Calculations on tetragonal La₂Pd₂Sc [P4/mbm] with r2SCAN meta-GGA yield a 450 nm reflectance of 49 %, a 550 nm reflectance of 51 %, a 633 nm reflectance of 51 % and a 650 nm reflectance of 52 %. With r2SCAN meta-GGA, we obtain for monoclinic CuGe₂P₃ [Cc] (at T = 300 K) a frequency at 50% cumulative lattice thermal conductivity of 64 cm⁻¹ and a frequency at 90% cumulative lattice thermal conductivity of 105 cm⁻¹.